Computed values

compound & symmetry & theory & result \\
\hline
Al2PtCo3Ir2 & #47 & PBEsol & unit cell volume (8 atoms) 101.3 Å³ \\
PbIr2Y5 & #140 & r²SCAN & cell volume V (32 atoms) 827.8 Å³ \\
Cu2VO3 & C2/m & r2SCAN+U & cell volume (Z = 4) 267.4 Å³ \\
ordered In0.5Ga0.25Al0.25As & #160 & r2SCAN+rVV10 & unit cell volume (hexagonal axes) 607.2 Å³; number of atoms in the cell 24 \\
ordered In0.75Ga0.25As & #115 & BEEF-vdW & volume of the conventional unit cell 229.5 Å³; number of atoms in the cell 8 \\
VCs6SiF14 & #65 & PBE+U & unit cell volume 922.7 Å³; number of formula units Z 2 \\
ThSc2SrO6 & #121 & r²SCAN & unit cell volume (Z = 2) 262.2 Å³ \\
Ni2PdIrSi4 & #6 & BLYP & cell volume (8 atoms) 115.0 Å³ \\
AgCe2CsSe4 & #63 & r2SCAN+rVV10 & unit cell volume 974.7 Å³; number of atoms in the cell 32; volume per atom 30.46 Å³ \\
Sn4Ni & #69 & PBEsol & cell volume 465.0 Å³; number of formula units Z 4 \\
Ta8CsTe12 & #2 & r2SCAN+rVV10 & cell volume V (42 atoms) 1256 Å³; volume per atom 29.90 Å³ \\
Pd6Ca2P3 & #189 & r²SCAN & cell volume V (11 atoms) 189.2 Å³ \\
ordered GeZr0.5Ti0.5O3 & #38 & PBE & cell volume (20 atoms) 274.8 Å³ \\
Pb4O2F2IBr & #35 & r²SCAN & volume of the conventional unit cell 463.3 Å³; number of formula units Z 2 \\
AlCuCl4 & #82 & PET-MAD-S 1.6 (machine-learned potential) & unit cell volume 296.4 Å³; number of formula units Z 2 \\
ordered Ba0.5Sr0.5HfO3 & #44 & LDA & cell volume 270.7 Å³; number of atoms in the cell 20; volume per atom 13.53 Å³ \\